{"compound": "KF(100)/CuInS₂(110) interface", "method": "r2SCAN+rVV10 with HSE06 band edges", "valence offset (film less substrate) [eV]": -4.92, "conduction offset (film less substrate) [eV]": 2.29}
{"compound": "triclinic Mg₄N₄Ti", "space_group": "P1̄, No. 2", "system": "at 300 K", "method": "DFT-r2SCAN", "lattice thermal conductivity (a) [W/(m K)]": 13, "lattice thermal conductivity (b) [W/(m K)]": 13, "lattice thermal conductivity (c) [W/(m K)]": 12}